[DFT-HSE06] Aurivillius-phase Bi2W2O9 (Pbcn), Va_W defect: (-1/-2) level relative to the valence band maximum = 1.61 eV, (-1/-2) level's depth below the conduction band minimum = 1.95 eV, (-2/-3) level relative to the valence band maximum = 2.21 eV, (-2/-3) level's depth below the conduction band minimum = 1.35 eV
[PBEsol+DMFT] ordered VZrSe3.5Te0.5 (Pm), fixed Hf2Zr2Se7Te cell: maximum PM-phase persistent d-shell moment = 1.487 μ_B, largest instantaneous d-shell magnetic moment = 2.142 μ_B, quasiparticle mass enhancement factor m*/mb = 2.382
[DFT-r2SCAN] La2AgGa3 (Fmmm): reflectivity (450 nm) = 45 %, reflectivity (550 nm) = 46 %, reflectivity (633 nm) = 47 %, reflectivity (650 nm) = 47 %
[a learned potential] Si0.56La0.29Mg0.15O0.962N0.495 glass: density ρ = 4.105 g/cc, number density n = 74.089 atoms/nm³, mean cation co-ordination number = 5.061
[DFT-r2SCAN] hexagonal ZrO (11-20) (remark: on the Zr side of (11−20), next to Zr): r²SCAN barrier height ΔE‡ for dissociating adsorbed NH3 = 0.46 eV, ETS(NH3 dissociation, r²SCAN) = -0.718 eV, energy of dissociatively adsorbed NH3 with adjacent fragments, using the r²SCAN functional = -3.10 eV
[DFT-r2SCAN] NbSbO4 (Pna21): calculated energy gap of the non-polar reference = 2.82 eV
[DFT-r2SCAN] NaAgPtF6 (P-31c): ⟨q_Bader⟩(Na) = 0.91 e, ⟨q_Bader⟩(Ag) = 0.89 e, ⟨q_Bader⟩(Pt) = 1.99 e, ⟨q_Bader⟩(F) = -0.63 e
[DFT-r2SCAN] ScPd4In3 (I4/mmm): ρλ product along the least favorable axis = 22.2 ×10⁻¹⁶ Ω m²